Computed values

C9H13N3O5 (P21, No. 4); r2SCAN+rVV10; mean atoms-in-molecules (AIM) charge on C 0.55 e; mean atoms-in-molecules (AIM) charge on H 0.19 e; mean atoms-in-molecules (AIM) charge on O -1.16 e; mean atoms-in-molecules (AIM) charge on N -0.55 e
BaIr2Ga3 (Cmcm), In substituting for Ga (6-fold site), 1 in 12; SevenNet-l3i5 (machine-learned potential); substitutional energy 0.90 eV
CuInSiTe4 (I-4, No. 82); DFT-r2SCAN; density 5.371 g cm⁻³; average nearest-neighbor distance ⟨dNN⟩ 2.585 angstrom; cell length a 6.249 angstrom; cell parameter along the c axis 11.35 angstrom; mean distance d_avg of the 3 nearest atoms from the Te site 2.648 angstrom
CsCl-type CoSi (Pm-3m), +4.5% shear strain between [001] and [110]; DFT-HSE06; lowest zone-center optical phonon frequency (negative if imaginary) 227.2 cm⁻¹
TaHfMo4 (P-3m1); GAM; electronic density of states near the Fermi level (within about 0.2 eV) 0.834 states/eV per atom
PbSnSSe(010) (P21/m, No. 11), 6.3 Å thick film; TPSS (remark: doubtful: it includes the strain energy of another functional's geometry); surface energy per unit area 0.36 J/m2
Ho6Co2Al(101) (Immm, No. 71), outermost layer a half-occupied layer of Al, subsurface Co; DFT-r2SCAN; shift of the outer Al atoms toward the vacuum, relative to the slab midplane -0.36 angstrom
Y2CoPdGe4 (Amm2, No. 38); DFT-r2SCAN; bare intraband plasma frequency ħω_p 4.50 eV; smallest eigenvalue of the unscreened plasma frequency tensor 2.79 eV; lowest plasmon excitation energy 15.68 eV; total solar absorptance of an opaque surface 45 %; visible light transmission (VLT) through a 10 nm film 29 %; hyperbolic window width 0.00 eV
amorphous Ta40W40Si20; DFT-r2SCAN (remark: a learned potential made the glass; this method failed its lab check); κ_tot(300 K) 4.54 W m⁻¹ K⁻¹; thermal conductivity due to electrons at 300 K 4.04 W m⁻¹ K⁻¹; κ_lat at T = 300 K 0.50 W m⁻¹ K⁻¹
La5Ge2C2 (Pbam, No. 55); DFT-r2SCAN; magnetic moment 0.00 μB/atom
C36H22Br3N10 (P-1, No. 2), pressure: 0.5 GPa; HSE06+D3(BJ) (remark: doubtful: the run may have ended in a false, metastable or unconverged electronic or spin state); highest spin moment of any atom 0.000 μ_B
SrLa2O4 (Fd-3m); DFT-r2SCAN; band center of the strongest IR absorption 206 cm⁻¹; integrated IR intensity (strongest peak) 3746 km/mol; combined IR intensity of all vibrational modes 5478 km/mol; highest infrared-active longitudinal optical mode frequency 502 cm⁻¹
Nb5Sb4 (I4/m, No. 87); r2SCAN, from the optical spectrum; intraband plasma frequency 2.72 eV
Zr2Ta2C3 (C2/m); DFT-r2SCAN (remark: metallic, and in good metals electrons carry most of the heat); electronic thermal conductivity κe at 300 K estimated using the Wiedemann-Franz law 37 W m⁻¹ K⁻¹; ratio of bulk to shear moduli (K/G) 1.47; speed of sound (longitudinal) 6.45 km/s; speed of sound (transverse waves) 3.85 km/s; vm 4.26 km/s; Debye temperature (ΘD) 531 K; theoretical minimum κL 1.4 W m⁻¹ K⁻¹
SrCaCu2 (R3m, No. 160); r2SCAN+rVV10; imaginary part of the interband dielectric function at 3 eV 4.0; imaginary part of the interband dielectric function at 5 eV 2.4
C2/m Ni3Sn4(100) on I41/a SrWO4(001); r2SCAN+rVV10; shortest distance across the interface 1.90 angstrom; interface dipole potential step ΔV 0.548 eV